Q: What does PBE+rVV10L give for intermetallic YGa2 (space group P6/mmm, hexagonal)?
A: The volume of the unit cell is 62.51 Å³ and the number of atoms in the cell is 3.